Simulation summary

Formula	Symmetry	Method	Result
PdPt3Ge2Si2	Pm	revPBE	volume of the unit cell 131.6 Å³; number of formula units Z 1
stannite Cu2HgSiTe4	I-42m	r2SCAN+rVV10	unit cell volume 440.6 Å³; number of atoms in the cell 16
Ga6AlP7	R3m, rhombohedral	PET-MAD-S 1.6 (machine-learned potential)	unit cell volume (hexagonal axes, Z = 3) 850.9 Å³; volume per atom 20.26 Å³
NbIrRhPt	Pmmm, orthorhombic	vdW-DF3-opt2	cell volume V 59.85 Å³; number of formula units Z 1